Mg₃Y₃RhAgZn [P6̄, No. 174]; PET-MAD-S 1.6 (machine-learned potential); unit cell volume: 202.4 Å³; number of formula units Z: 1
TiW₃Al₂C₂ [P3m1, No. 156]; MACE-MPA-0 (machine-learned potential); unit cell volume: 106.4 Å³; number of atoms in the cell: 8
Ca₆As₂Cl₃Br₃ [P4̄m2, No. 115]; SevenNet-l3i5 (machine-learned potential); unit cell volume: 404.5 Å³; number of formula units Z: 1
MgCuF₄ [P2₁/c, No. 14]; r²SCAN; unit cell volume (12 atoms): 133.2 Å³; volume per atom: 11.10 Å³